Calculated properties

* In2Ni3 (P-3m1, no. 164): MACE-MPA-0 (machine-learned potential) unit-cell volume 79.95 Å³, number of formula units Z 1